r²SCAN+rVV10 run on C4H4Li2O6 (space group #14) finished: me* (DOS) = 5.8 mₑ, conduction-band effective DOS at room temperature = 3.5e+20 cm⁻³, CB1–CB2 separation = 0.00 eV, hole effective mass mh* = 7.6 mₑ, valence band DOS mass = 7.0 mₑ, valence-band effective DOS at room temperature = 4.7e+20 cm⁻³
r2SCAN run on MnCu4Au (space group #65) finished: total magnetic moment per atom = 0.00 μB per atom
r²SCAN+rVV10 run on LiRuCl2F4 (space group #113) finished: E(VB) − E(VB−1) in the spin channel of the valence-band maximum = 0.01 eV
r²SCAN+rVV10 run on Na3BaSr2Sb3 (space group Amm2), at 300 K finished: lattice thermal conductivity κL = 2.2 W m⁻¹ K⁻¹, lattice thermal conductivity without isotope scattering = 2.2 W m⁻¹ K⁻¹, lattice thermal conductivity at a grain size of 100 nm = 1.6 W m⁻¹ K⁻¹, lattice thermal diffusivity (D_lat) = 1.8 mm²/s, CV per unit volume = 1.24 MJ/(m³ K), heat-capacity-weighted relative anharmonic linewidth (% of phonon frequency) = 1.4
r²SCAN+rVV10 run on Rb2PuI4Br2 (space group #12) finished: E_hull = 23 meV per atom, E_coh per atom = 3.13 eV/atom, crystal density = 4.91 g/cm^3, DFT+SOC formation energy = -1.565 eV/atom
r2SCAN run on MgTeO4 (space group #13), at a temperature of 300 K finished: median MFP of heat-carrying phonons = 59 nm, median phonon group velocity (heat-carrying modes) = 3.5 km s⁻¹, median heat-carrier lifetime = 13 ps
r2SCAN run on Sc2Al3Ge2 (space group #12) finished: elastic constant C44 = 79.5 GPa, elastic constant C55 = 62.9 GPa, elastic constant C66 = 63.9 GPa, elastic constant C15 = 0.9 GPa, elastic constant C25 = 6.9 GPa, elastic constant C35 = 6.5 GPa
PBEsol run on MgAlTi6N8 (space group Fm-3m) finished: total magnetic moment per atom = 0.00 μB per atom
r²SCAN+DMFT at 600 K with a fixed double counting run on NiPd5Hg4 (space group #83) finished: relative DMFT spectral weight of the magnetic ions at the poorer gap edge (taken as 0 for no gap or a gap set by a wide band) = 0.00 %
r²SCAN+rVV10 run on NbCuSiSb (space group #63) finished: crystal density = 7.68 g/cm^3, energy relative to the most stable decomposition products = 194 meV per atom, E_coh per atom = 4.84 eV/atom, N(EF) = 0.30 per eV per atom
r2SCAN run on Fe2Co8Rh (space group #12) finished: Drude plasma frequency = 5.77 eV, root-mean-square Fermi velocity = 4.51 ×10⁵ m/s, λ × ρ0 = 9.12 ×10⁻¹⁶ Ω m², min. plasma freq. = 5.27 eV, largest principal plasma frequency = 6.33 eV, resistivity × MFP along the best axis = 7.03 ×10⁻¹⁶ Ω m²
r²SCAN+D4 run on CsKRb2Br4F4 (space group #38) finished: E_f = -2.04 eV/atom